Simulation summary

Q: What does DFT-PBEsol give for GdCo2Ge2 [I4/mmm] (remark: not the ground state)?
A: The D_calc is 9.052 g/cm3, the nearest-neighbor distance averaged over all atoms is 2.458 Å, the lattice parameter a is 3.917 Å, the c-axis length is 10.05 Å and the average nearest-neighbor distance at the 16-coordinate Gd site is 3.121 Å.
Measurements on it find a = 3.996, c = 10.096 Å (CeAl2Ga2 type).

Q: What does r2SCAN+rVV10 give for a CaS(100)/Au₂O₃(010) junction, fit 2?
A: The work of separation is 1.77 J/m², the shortest interfacial contact distance is 2.22 Å and the interfacial dipole is -1.68 eV.

Q: What does DFT-r2SCAN give for YPd6As4 [P-6m2]?
A: The average Y Bader charge is 1.80 e, the average Pd Bader charge is -0.17 e and the average As Bader charge is -0.19 e.

Q: What does r2SCAN+rVV10 give for ordered Ca₄Sb₀.₅As₂.₅ [I4̄]?
A: The heat of formation is -1.30 eV atom⁻¹.

Q: What does DFT-r2SCAN give for Zr4Mn7Ge6 [Im-3m]?
A: The CIELAB lightness is 74, the CIELAB red-green coordinate a* is 4, the b* value is 1 and the metric chroma C*ab is 4.

Q: What does DFT-r2SCAN give for TeAsBr [P3m1]?
A: The electron band mass is 0.24 m₀.

Task: estimate the DFT-r2SCAN result for P₄W₅ [I4/m].
Answer: product of resistivity and electron mean free path along the least favourable axis 38.9 ×10⁻¹⁶ Ω m²

Q: What does DFT-r2SCAN give for the (0001) surface of Ga₂La₂NiPd₃ [P3m1] (La termination above Ni)?
A: The workfunction is 2.77 eV.